Within WC, ordered Ga$_{0.2}$Al$_{0.8}$P [I-4m2] (remark: doubtful) is found to have a m$_e$* of 0.32 mₑ.

Sr$_2$CuRhO$_6$ [I4/m] was studied in DFT-r2SCAN, where its cell volume per atom equals 12.0 A^3/atom.

Se on S's site in W2MoSe2S4 [P-6m2] (site 2h at 1/3 2/3 0.25, in the growth that favours it most) was studied in r²SCAN+rVV10 with HSE06 band edges, where its ΔH$_f$ (E$_F$ = E$_{VBM}$ + E$_g$/2) equals -0.02 eV.

The (211) face of Sc$_2$Cu$_2$In [P4/mbm] was studied in DFT-r2SCAN, where its specific surface energy equals 1.44 J/m^2.

Within DFT (LDA), RhInO4 [P21/c] is found to have an electronic density of states near the Fermi level (within about 0.4 eV) of 0.657 states/eV per atom.

CuHg$_2$GaSe$_4$ [I-42m] was studied in DFT-HSE06, where its theoretical E$_{gap}$ equals 0.46 eV.

Within DFT-r2SCAN, a neutral Fe vacancy in ScFe6Ge4 [R-3m] (Fe-rich) is found to have a defect formation enthalpy ΔH$_f$ of 1.12 eV.

CaRhO$_3$ [Cmcm] was studied in DFT-r2SCAN, where its C$_{11}$ equals 382 GPa, its C$_{12}$ equals 105 GPa, its C$_{13}$ equals 77.8 GPa, its C$_{22}$ equals 229 GPa, its C$_{23}$ equals 133 GPa and its C$_{33}$ equals 351 GPa.